Within r2SCAN + SOC, hole transport in AlCaO6ScSi in C2 (remark: The holes are so heavy that they may hop rather than move in bands, which the calculation assumes) is found to have a thermoelectric power at 300 K and a carrier density of 1e+18 cm⁻³ of 757 μV/K, a thermoelectric power at 300 K and a carrier density of 1e+19 cm⁻³ of 558 μV/K, a thermoelectric power at 300 K and a carrier density of 1e+20 cm⁻³ of 361 μV/K and a thermoelectric power at 300 K and a carrier density of 1e+21 cm⁻³ of 167 μV/K.